First-principles data

crystal; symmetry; functional; result
Ca2Rh3Li; R-3m; r2SCAN; cell volume (hexagonal axes, Z = 3) 320.2 Å³
tetragonal Hf3Rh; I-42m, tetragonal; r2SCAN; "cell volume 638.4 Å³; number of atoms in the cell 32; volume per atom 19.95 Å³"
rhombohedral AuSiAs; R3m, rhombohedral; r2SCAN; cell volume (hexagonal axes, 9 atoms) 203.8 Å³
tetragonal SrTiN2; P4/nmm, tetragonal; HSE06; "cell volume 115.0 Å³; number of formula units Z 2"
trigonal ordered Mg1.5Cd0.5Au; P-3m1, trigonal; r2SCAN; "cell volume (6 atoms) 111.2 Å³; volume per atom 18.53 Å³"
trigonal Au2CuSn3; P-3m1, trigonal; PBEsol; cell volume (Z = 2) 253.0 Å³
rhombohedral Ba2AuP; R-3m, rhombohedral; r2SCAN; cell volume (hexagonal axes, 12 atoms) 440.6 Å³
cubic Y3InN4; Pm-3m, cubic; r2SCAN; "cell volume 114.0 Å³; number of atoms in the cell 8; volume per atom 14.25 Å³"
Pt2Si; P-62m; MACE-MPA-0 (machine-learned potential); "cell volume 133.3 Å³; number of formula units Z 3"
Sr2PbTiO6; P4/mmm; PBEsol; "cell volume 134.1 Å³; number of formula units Z 1; volume per atom 13.41 Å³"
monoclinic PbCO3; Cc, monoclinic; r2SCAN; "cell volume 284.4 Å³; number of atoms in the cell 20"
B2 PtAl; Pm-3m, cubic; PET-OMAD-S (machine-learned potential); "cell volume 28.63 Å³; number of atoms in the cell 2; volume per atom 14.32 Å³"